## Cu2Lu2O5 (space group Pna2_1), neutral Lu vacancy (V_Lu), site 4a at 0.21 0.22 0.33, Lu-rich
r2SCAN results
defect formation energy without geometry optimisation: 13.43 eV
change in total magnetic moment: 1 μB

## TaNiRuIr (space group Pmmm), neutral Ni vacancy, Ni-rich
r2SCAN results
defect formation energy without geometry optimisation: 2.99 eV

## Ti2GeSi (space group Amm2), neutral Ti vacancy (V_Ti), site 2b at 0.5 0 0.29, Ti-rich
r2SCAN results
defect formation energy without geometry optimisation: 2.70 eV
change in total magnetic moment: 0.0 μB

## chalcopyrite AgAlSe2 (space group I-42d), neutral Ag vacancy, Ag-rich
r2SCAN results
defect formation energy without geometry optimisation: 1.19 eV

## TaLi7O6 (space group R3), neutral O vacancy (V_O), site 9b at 0.05 0.68 0.09, O-rich
r2SCAN results
defect formation energy without geometry optimisation: 7.15 eV
change in total magnetic moment: 0.0 μB

## Co2ZrSi2 (space group I4/mmm), neutral Zr vacancy (V_Zr), Zr-rich
r2SCAN results
defect formation energy without geometry optimisation: 4.55 eV
change in total magnetic moment: 0.0 μB

## diaspore (AlO2H), neutral Al vacancy (V_Al), Al-rich
r2SCAN results
defect formation energy without geometry optimisation: 14.70 eV
change in total magnetic moment: 1 μB